Within r²SCAN+rVV10, PtBaS2 (No. 127) is found to have a net moment of 0.00 μB/formula unit.